Calculated properties

According to HSE06, BeZn4Se3Te2(1 0 0) surface (No. 44) (4.0 Å thick film) has a surface ionisation energy of 5.89 eV.

According to HLE17, the (100) surface of FrGaP (Immm) (3.9 Å film) has a surface ionisation energy of 4.25 eV.